Computed values

Ag$_3$SF (C2/m); DFT (r2SCAN); bulk-to-shear modulus ratio: 4.53; longitudinal speed of sound: 2.81 km/s; transverse wave speed c$_T$: 1.16 km/s; average sound speed v$_{avg}$: 1.31 km/s; Debye temperature θ$_D$: 151 K; κ$_{ph}$,min: 0.43 W/mK
CaCuIn (P-62m); DFT (r2SCAN) (remark: metallic, and in good metals electrons carry most of the heat); bulk-to-shear modulus ratio: 1.97; longitudinal speed of sound: 4.13 km/s; transverse wave speed c$_T$: 2.27 km/s; average sound speed v$_{avg}$: 2.53 km/s; Debye temperature θ$_D$: 269 K; κ$_{ph}$,min: 0.61 W/mK
Y$_4$Rh$_4$Ga (C2/m); DFT (r2SCAN) (remark: metallic, and in good metals electrons carry most of the heat); bulk-to-shear modulus ratio: 3.54; longitudinal speed of sound: 4.43 km/s; transverse wave speed c$_T$: 2.01 km/s; average sound speed v$_{avg}$: 2.26 km/s; Debye temperature θ$_D$: 246 K; κ$_{ph}$,min: 0.62 W/mK
LaFeSn$_2$ (P-1); DFT (r2SCAN) (remark: metallic, and in good metals electrons carry most of the heat); bulk-to-shear modulus ratio: 2.33; longitudinal speed of sound: 3.84 km/s; transverse wave speed c$_T$: 2.01 km/s; average sound speed v$_{avg}$: 2.25 km/s; Debye temperature θ$_D$: 229 K; κ$_{ph}$,min: 0.51 W/mK
BaSr2O3 (Immm); DFT (r2SCAN); bulk-to-shear modulus ratio: 1.74; longitudinal speed of sound: 5.31 km/s; transverse wave speed c$_T$: 3.03 km/s; average sound speed v$_{avg}$: 3.37 km/s; Debye temperature θ$_D$: 379 K; κ$_{ph}$,min: 0.90 W/mK
ScSe$_2$ (C2/m); DFT (r2SCAN); bulk-to-shear modulus ratio: 1.59; longitudinal speed of sound: 4.22 km/s; transverse wave speed c$_T$: 2.47 km/s; average sound speed v$_{avg}$: 2.74 km/s; Debye temperature θ$_D$: 281 K; κ$_{ph}$,min: 0.60 W/mK
Ca$_2$Nb$_2$O$_7$ (calcium pyroniobate) (C2/m); DFT (r2SCAN); bulk-to-shear modulus ratio: 3.04; longitudinal speed of sound: 6.10 km/s; transverse wave speed c$_T$: 2.92 km/s; average sound speed v$_{avg}$: 3.28 km/s; Debye temperature θ$_D$: 388 K; κ$_{ph}$,min: 1.0 W/mK
SmAgPb (P6$_3$mc); DFT (r2SCAN) (remark: metallic, and in good metals electrons carry most of the heat); bulk-to-shear modulus ratio: 1.79; longitudinal speed of sound: 3.47 km/s; transverse wave speed c$_T$: 1.96 km/s; average sound speed v$_{avg}$: 2.18 km/s; Debye temperature θ$_D$: 220 K; κ$_{ph}$,min: 0.47 W/mK
RbYTe$_2$ (P6$_3$/mmc); r2SCAN+rVV10; bulk-to-shear modulus ratio: 1.67; longitudinal speed of sound: 3.42 km/s; transverse wave speed c$_T$: 1.97 km/s; average sound speed v$_{avg}$: 2.19 km/s; Debye temperature θ$_D$: 196 K; κ$_{ph}$,min: 0.37 W/mK
CuFeV$_4$O$_{12}$ (C2); r2SCAN+U; bulk-to-shear modulus ratio: 2.24; longitudinal speed of sound: 5.51 km/s; transverse wave speed c$_T$: 2.91 km/s; average sound speed v$_{avg}$: 3.26 km/s; Debye temperature θ$_D$: 410 K; κ$_{ph}$,min: 1.1 W/mK
Co$_2$NiGa$_4$ (I4/mmm); DFT (r2SCAN) (remark: metallic, and in good metals electrons carry most of the heat); bulk-to-shear modulus ratio: 2.17; longitudinal speed of sound: 5.48 km/s; transverse wave speed c$_T$: 2.93 km/s; average sound speed v$_{avg}$: 3.27 km/s; Debye temperature θ$_D$: 413 K; κ$_{ph}$,min: 1.1 W/mK
TbRu2Ge2 (terbium ruthenium germanide) (I4/mmm); DFT (r2SCAN) (remark: metallic, and in good metals electrons carry most of the heat); bulk-to-shear modulus ratio: 2.21; longitudinal speed of sound: 4.99 km/s; transverse wave speed c$_T$: 2.65 km/s; average sound speed v$_{avg}$: 2.96 km/s; Debye temperature θ$_D$: 339 K; κ$_{ph}$,min: 0.85 W/mK